r2SCAN predicts that LaSnF5 [C2/c, No. 15] has a number of electrons in occupied 5d states per La atom of 0.9, an occupied La 5d band center relative to the valence band maximum of -4.07 eV, a number of electrons in occupied 4f states per La atom of 0.2, an occupied La 4f band center relative to the valence band maximum of -3.39 eV, a number of electrons in occupied 5s states per Sn atom of 1.7 and an occupied Sn 5s band center relative to the valence band maximum of -2.82 eV.
r2SCAN predicts that Mg4Ag2Zn3 [P-3m1, No. 164] has a number of electrons in occupied 4d states per Ag atom of 9.9, an EF-referenced center of mass of the occupied Ag 4d partial DOS of -5.69 eV, a number of electrons in occupied 3d states per Zn atom of 10 and an EF-referenced center of mass of the occupied Zn 3d partial DOS of -7.79 eV.
r2SCAN predicts that Mg5Au4Al [P4/mmm, No. 123] has a number of electrons in occupied 5d states per Au atom of 9.8, an EF-referenced center of mass of the occupied Au 5d partial DOS of -5.10 eV, a number of electrons in occupied 3p states per Al atom of 3.0 and an EF-referenced center of mass of the occupied Al 3p partial DOS of -3.20 eV.
r2SCAN predicts that Gd2Rh2Cd [Immm] has a number of electrons in occupied 5d states per Gd atom of 2.1, an EF-referenced center of mass of the occupied Gd 5d partial DOS of -2.32 eV, a number of electrons in occupied 4f states per Gd atom of 7.1, an EF-referenced center of mass of the occupied Gd 4f partial DOS of -5.29 eV, a number of electrons in occupied 4d states per Rh atom of 8.5 and an EF-referenced center of mass of the occupied Rh 4d partial DOS of -2.30 eV.
r2SCAN gives HoWO4Br [P-1, No. 2] a number of electrons in occupied 4p states per Br atom of 5.5 and an occupied Br 4p band center relative to the valence band maximum of -1.29 eV.
r2SCAN predicts that CuBeAsO4 [I-4, No. 82] has a number of electrons in occupied 3d states per Cu atom of 9.8, an occupied Cu 3d band center relative to the valence band maximum of -0.67 eV, a number of electrons in occupied 4s states per As atom of 0.6, an occupied As 4s band center relative to the valence band maximum of -12.11 eV, a number of electrons in occupied 4p states per As atom of 1.2 and an occupied As 4p band center relative to the valence band maximum of -8.34 eV.
r2SCAN+rVV10 gives SnBi [C2/m, No. 12] a number of electrons in occupied 6p states per Bi atom of 3.1 and an EF-referenced center of mass of the occupied Bi 6p partial DOS of -2.80 eV.
r2SCAN+rVV10 gives Ba2Sn2Sb2P [C2/m, No. 12] a number of electrons in occupied 5p states per Ba atom of 6.0, an EF-referenced center of mass of the occupied Ba 5p partial DOS of -13.43 eV, a number of electrons in occupied 5s states per Sn atom of 1.6, an EF-referenced center of mass of the occupied Sn 5s partial DOS of -6.96 eV, a number of electrons in occupied 5p states per Sn atom of 2.4 and a number of electrons in occupied 5s states per Sb atom of 1.7.
r2SCAN gives Sr2Ti7O16 [R-3, No. 148] a number of electrons in occupied 3d states per Ti atom of 1.9, an occupied Ti 3d band center relative to the valence band maximum of -3.06 eV, a number of electrons in occupied 2p states per O atom of 4.9 and an occupied O 2p band center relative to the valence band maximum of -2.31 eV.
r2SCAN+rVV10 gives AmBrCl [Pnma, No. 62] a number of electrons in occupied 6d states per Am atom of 1.2, a number of electrons in occupied 5f states per Am atom of 7.0, an occupied Am 5f band center relative to the valence band maximum of -0.21 eV, a number of electrons in occupied 4p states per Br atom of 5.3, an occupied Br 4p band center relative to the valence band maximum of -4.71 eV and a number of electrons in occupied 3p states per Cl atom of 5.3.
r2SCAN predicts that MgPt3Zn2 [P4/mmm, No. 123] has a number of electrons in occupied 5d states per Pt atom of 9.3, an EF-referenced center of mass of the occupied Pt 5d partial DOS of -3.33 eV, a number of electrons in occupied 3d states per Zn atom of 10 and an EF-referenced center of mass of the occupied Zn 3d partial DOS of -7.38 eV.
r2SCAN predicts that TiNi2Cu [I4/mmm, No. 139] has a number of electrons in occupied 3d states per Ti atom of 3.0, an EF-referenced center of mass of the occupied Ti 3d partial DOS of -2.52 eV, a number of electrons in occupied 3d states per Ni atom of 8.9, an EF-referenced center of mass of the occupied Ni 3d partial DOS of -2.13 eV, a number of electrons in occupied 3d states per Cu atom of 9.7 and an EF-referenced center of mass of the occupied Cu 3d partial DOS of -3.51 eV.
r2SCAN+U predicts that SrFe(SeO4)2 [P-1, No. 2] has a number of electrons in occupied 3d states per Fe atom of 6.1, an occupied Fe 3d band center relative to the valence band maximum of -3.30 eV, a number of electrons in occupied 4p states per Se atom of 1.4, an occupied Se 4p band center relative to the valence band maximum of -7.36 eV, a number of electrons in occupied 2p states per O atom of 4.9 and an occupied O 2p band center relative to the valence band maximum of -4.27 eV.
r2SCAN gives garnet-type Sr3Sc2Ge3O12 a number of electrons in occupied 2p states per O atom of 5.1 and an occupied O 2p band center relative to the valence band maximum of -1.63 eV.
r2SCAN gives AgCuSnF6 [P-31c] a number of electrons in occupied 4d states per Ag atom of 10, an EF-referenced center of mass of the occupied Ag 4d partial DOS of -2.87 eV, an EF-referenced center of mass of the occupied Cu 3d partial DOS of -0.46 eV, a number of electrons in occupied 5s states per Sn atom of 0.6 and an EF-referenced center of mass of the occupied Sn 5s partial DOS of -10.26 eV.
r2SCAN gives Pd5AgGa [P4/mmm, No. 123] a number of electrons in occupied 4p states per Ga atom of 1.9 and an EF-referenced center of mass of the occupied Ga 4p partial DOS of -3.52 eV.